Computed values

Q: What does r2SCAN with HSE06 band edges give for a sulfur monovacancy in KAuS₅ (Ibam) (site 16k at 0.21 0.18 0.11, in the growth that favours it most) (remark: further charges may be stable; From another starting structure this defect rearranged the whole cell, so a lower form exists, its energies are upper limits, and its levels may be wrong)?
A: The formation energy for EF in the middle of the band gap is 0.46 eV.

Q: What does r2SCAN+rVV10 with HSE06 band edges give for a sulfur monovacancy in Dy₄Te₃S₄ (C2/m) (site 4g at 0 0.28 0, in the growth that favours it most) (remark: further charges may be stable)?
A: The formation energy for EF in the middle of the band gap is 1.74 eV.

Q: What does r2SCAN with HSE06 band edges give for B vacancy in B2AsP (P-4m2) (in the growth that favours it most) (remark: further charges may be stable)?
A: The formation energy for EF in the middle of the band gap is 3.24 eV.

Q: What does r2SCAN with HSE06 band edges give for selenium-site nitrogen in La₂Ag₂O₂TeSe (P4mm) (in the growth that favours it most) (remark: further charges may be stable)?
A: The formation energy for EF in the middle of the band gap is 4.17 eV.

Task: estimate the r2SCAN+rVV10 with HSE06 band edges result for germanium-site nickel in GeS₂ (germanium disulphide) (P4₂/nmc) (in the growth that favours it most) (remark: further charges may be stable).
Answer: formation energy for EF in the middle of the band gap 1.75 eV

Q: What does r2SCAN with HSE06 band edges give for Cl on O's site in La2Zn2O5 (Pnma) (site 8d at 0.04 0.64 0.92, in the growth that favours it most)?
A: The formation energy for EF in the middle of the band gap is 1.52 eV.

Task: estimate the r2SCAN with HSE06 band edges result for Y on Zr's site in HfZrO4 (P21) (in the growth that favours it most).
Answer: formation energy for EF in the middle of the band gap -0.32 eV

Task: estimate the r2SCAN with HSE06 band edges result for a lanthanum monovacancy in orthorhombic lanthanum gallium oxide (Pnma) (in the growth that favours it most).
Answer: formation energy for EF in the middle of the band gap 0.77 eV

Q: What does r2SCAN with HSE06 band edges give for nitrogen-site sulfur in LiN₃ (lithium azide) (C2/m) (site 4i at 0.38 0 0.26, in equilibrium with the phases into which the crystal would decompose) (remark: further charges may be stable)?
A: The formation energy for EF in the middle of the band gap is 4.34 eV.

Task: estimate the r2SCAN with HSE06 band edges result for sulfur-site chlorine in AgCu₂PS₄ (I4̄2m) (in the growth that favours it most).
Answer: formation energy for EF in the middle of the band gap 1.36 eV

Q: What does r2SCAN with HSE06 band edges give for selenium on the sulfur site in Ag₃AuSeS (I2₁3) (in the growth that favours it most)?
A: The formation energy for EF in the middle of the band gap is 0.01 eV.

Task: estimate the r2SCAN with HSE06 band edges result for an interstitial fluorine atom in A-lanthanum sesquioxide (in the growth that favours it most).
Answer: formation energy for EF in the middle of the band gap 0.31 eV

Task: estimate the r2SCAN+rVV10 with HSE06 band edges result for bismuth on the thallium site in TlBiS₂ (thallium bismuth disulfide) (R3̄m) (in the growth that favours it most).
Answer: formation energy for EF in the middle of the band gap 0.25 eV

Task: estimate the r2SCAN with HSE06 band edges result for Se vacancy in Cu2HgSiSe4 (Pmn21) (site 4b at 0.23 0.16 0.36, in the growth that favours it most).
Answer: formation energy for EF in the middle of the band gap 1.14 eV

Task: estimate the r2SCAN with HSE06 band edges result for O vacancy in Rb2MoO2F4 (Ama2) (in the growth that favours it most) (remark: further charges may be stable).
Answer: formation energy for EF in the middle of the band gap 0.07 eV

Task: estimate the r2SCAN with HSE06 band edges result for phosphorus-site sulfur in CaCuP (P6₃/mmc) (in the growth that favours it most).
Answer: formation energy for EF in the middle of the band gap 1.93 eV